Compound, Symmetry, Functional, Volume of the conventional unit cell (30 atoms) [Å³]
In3Sb3SeTe4S4, Cm, MACE-MPA-0+D3(BJ) (machine-learned potential), 811.7